When the Ba-Mg-Cd compound BaMg₂Cd₄ (No. 139) is calculated with r2SCAN+rVV10, the net moment is 0.00 μB/formula unit.